{"compound": "Nb3Zn3N", "space_group": "Fd-3m", "method": "r²SCAN", "bulk modulus [GPa]": 185}
{"compound": "melt-quenched amorphous Fe71Si8B21 (at.%)", "method": "r²SCAN", "remark": "a learned potential made the glass", "harmonic heat capacity (100 K) [J/(g K)]": 0.232, "harmonic heat capacity (150 K) [J/(g K)]": 0.338, "harmonic heat capacity (200 K) [J/(g K)]": 0.405, "harmonic heat capacity (250 K) [J/(g K)]": 0.448, "harmonic heat capacity (300 K) [J/(g K)]": 0.477, "harmonic heat capacity (400 K) [J/(g K)]": 0.510}
{"compound": "Tl3CmS3", "space_group": "P2_1/m", "method": "r2SCAN+rVV10", "computed least direct gap [eV]": 1.59}
{"compound": "Ag2TeSe", "space_group": "Cm", "method": "r2SCAN+rVV10", "field gradient Vzz (Te) [×10²¹ V/m²]": 67.6, "field gradient's asymmetry (Te)": 0.12, "field gradient Vzz (Se) [×10²¹ V/m²]": 33.5, "field gradient's asymmetry (Se)": 0.06}